Calculations on Rb<sub>2</sub>AuAgS<sub>2</sub> (space group C2/m, No. 12) with r²SCAN yield a calculated smallest direct gap of 2.028 eV.
Calculations on CO<sub>2</sub> (space group P4<sub>2</sub>/mnm, No. 136) with MVS yield a calculated smallest direct gap of 8.220 eV.